First-principles data

When Zr3C (P-3m1) is calculated with r²SCAN, the conventional cell volume is 153.3 Å³ and the number of formula units Z is 2.
When the Pt-Nb-W compound Pt₄NbW₃ (I4/mmm, #139) is calculated with HSE, the conventional cell volume (Z = 2) is 244.8 Å³.
When Be(BF₄)F (I2₁2₁2₁, #24) is calculated with r²SCAN+rVV10, the conventional cell volume is 360.6 Å³ and the number of formula units Z is 4.
We ran r²SCAN on the Hf-Al-Mn compound HfAl₂Mn₃ (P4/mmm, #123) and found that its conventional cell volume is 92.40 Å³ and its number of formula units Z is 1.
When Mg3ZnTe4 (P-43m) is calculated with r²SCAN+rVV10, the conventional cell volume is 256.3 Å³ and the number of atoms in the cell is 8.
When CdZn₄Se₄Te (C2, #5) is calculated with GGA-PBEsol, the conventional cell volume (20 atoms) is 490.7 Å³.
We ran PET-OMAD-S (machine-learned potential) on Ti3WSi4 (Pmmm) and found that its conventional cell volume (8 atoms) is 114.1 Å³.
We ran PET-MAD-S 1.6 (machine-learned potential) on InGa₂PSb₂ (I4̄m2, #119) and found that its conventional cell volume is 332.1 Å³ and its number of atoms in the cell is 12.
When Na₂ThAs₂ (sodium thorium arsenide) (P3̄m1, #164) is calculated with GGA-PBEsol, the conventional cell volume is 129.2 Å³, the number of formula units Z is 1 and the volume per atom is 25.84 Å³.
When ordered GaP₀.₆As₀.₄ (C2, #5) is calculated with GGA-PBEsol, the conventional cell volume is 421.2 Å³ and the number of atoms in the cell is 20.
We ran MACE-MPA-0 (machine-learned potential) on K₂Mn₂STeSe (Cm, #8) and found that its conventional cell volume is 420.4 Å³, its number of formula units Z is 2 and its volume per atom is 30.03 Å³.
When In₂Ga₂S₅Se (C2, #5) is calculated with GGA-PBEsol, the conventional cell volume is 409.7 Å³ and the number of atoms in the cell is 20.
When Na2La(CO3)(PO4) (P21/m) is calculated with r²SCAN, the conventional cell volume (Z = 2) is 347.0 Å³.
We ran GGA-PBE on YTaO4 (P21) and found that its conventional cell volume is 145.5 Å³ and its number of atoms in the cell is 12.
We ran r²SCAN on Tl₃TaO₄ (thallium tantalum oxide) (Imm2, #44) and found that its conventional cell volume is 344.3 Å³, its number of formula units Z is 2 and its volume per atom is 21.52 Å³.
When BaEuF₄ (barium europium fluoride) (R3̄m, #166) is calculated with r²SCAN, the conventional cell volume (hexagonal axes, Z = 3) is 324.4 Å³.